DFT results

## KLi2Bi (space group Pmmn)
rVV10 results
unit cell volume (Z = 2): 233.1 Å³

## hexagonal ThPb (space group P-6m2)
DFT (r2SCAN) results
unit cell volume (Z = 1): 71.36 Å³

## CsPt6Te2 (space group P4/mmm)
r2SCAN+rVV10 results
unit cell volume (9 atoms): 197.0 Å³

## rhombohedral Mg2SnGeO6 (space group R3)
optPBE-vdW results
unit cell volume (hexagonal axes): 325.8 Å³
number of formula units Z: 3
volume per atom: 10.86 Å³

## marcasite-type iron diselenide
SevenNet-l3i5 (machine-learned potential) results
unit cell volume: 100.3 Å³
number of atoms in the cell: 6
volume per atom: 16.72 Å³

## tetragonal Rb2MgBr4 (space group I4/mmm)
r2SCAN+rVV10 results
unit cell volume (14 atoms): 467.3 Å³

## tetragonal La3YO4Br2I2 (space group I4mm)
HSE06+D3(BJ) results
unit cell volume (24 atoms): 529.5 Å³

## monoclinic In4SiGe3P4 (space group Cm)
hybrid DFT (HSE06) results
unit cell volume: 589.5 Å³
number of formula units Z: 2
volume per atom: 24.56 Å³

## hexagonal cadmium sulfide (space group P6_3/mmc)
rev-vdW-DF2 results
unit cell volume: 82.70 Å³
number of formula units Z: 2
volume per atom: 20.68 Å³

## orthorhombic CaMn2O4 (space group Pbcm)
DFT (r2SCAN) results
unit cell volume: 303.8 Å³
number of formula units Z: 4

## orthorhombic ScNbGa2 (space group Pmmm)
RPBE results
unit cell volume: 71.90 Å³
number of atoms in the cell: 4
volume per atom: 17.97 Å³

## monoclinic Zr4Ta2C5 (space group C2/m)
hybrid DFT (HSE06) results
unit cell volume (22 atoms): 292.5 Å³